Calculated properties

PtNiGe2 (P2_1/c) | PBEsol | unit cell volume (16 atoms) 234.2 Å³
YSiB2O5N (P-1) | r2SCAN | unit cell volume 169.0 Å³ | number of atoms in the cell 20
AlTiSe3 (P2_1/m) | r2SCAN+U+rVV10 | unit cell volume 233.8 Å³ | number of formula units Z 2
C18H4Br4N4S4 (P-1) | rVV10 | volume of the conventional unit cell 484.1 Å³ | number of atoms in the cell 34
LiNiAlBr6 (P312) | r2SCAN | unit-cell volume (9 atoms) 221.0 Å³
VIr8Ni2 (C2/m) | PET-OMat-S (machine-learned potential) | unit cell volume (Z = 2) 303.2 Å³
Ti4AlN3 MAX phase | PBEsol | unit-cell volume 176.9 Å³ | number of atoms in the cell 16 | volume per atom 11.05 Å³
CdTe (cadmium(II) telluride) | PET-OMat-S (machine-learned potential) | cell volume V 291.1 Å³ | number of formula units Z 4
FrRbMnF5 (Pmmm) | r2SCAN+rVV10 | unit-cell volume 160.7 Å³ | number of formula units Z 1 | volume per atom 20.09 Å³
Ta2W4Mo (R-3m) | rVV10 | volume of the conventional unit cell (hexagonal axes, 21 atoms) 355.6 Å³
Pb3SnS4 (Cmmm) | SevenNet-0 (machine-learned potential) | volume of the conventional unit cell 425.5 Å³ | number of atoms in the cell 16
RbSr3Cu11FeO16 (Cm) | HSE06 | cell volume (64 atoms) 907.5 Å³